According to PBEsol, CdInNO (Pmc2<sub>1</sub>) has a volume of the unit cell of 127.9 Å³ and a number of atoms in the cell of 8.

At the r2SCAN+rVV10 level, Ca<sub>2</sub>S<sub>4</sub>Sn (P2<sub>1</sub>/m) shows a volume of the unit cell (Z = 2) of 387.5 Å³.

At the r2SCAN level, Cu<sub>5</sub>Sc (F-43m) shows a volume of the unit cell of 316.4 Å³ and a number of formula units Z of 4.

According to PBE, LaYTi2O6 (Pm) has a volume of the unit cell (Z = 1) of 132.5 Å³.

According to r2SCAN, Hg2Mo2O7 (P-1) has a volume of the unit cell of 332.2 Å³ and a number of formula units Z of 2.

At the r2SCAN level, Mg<sub>4</sub>O<sub>5</sub>Zn (C2/m) shows a volume of the unit cell (20 atoms) of 187.6 Å³.

According to PET-OMat-S (machine-learned potential), FeSi-type RhSn has a volume of the unit cell (Z = 4) of 140.9 Å³ and a volume per atom of 17.61 Å³.

According to PBEsol, WPt5 (P-62m) has a volume of the unit cell (Z = 1) of 90.22 Å³ and a volume per atom of 15.04 Å³.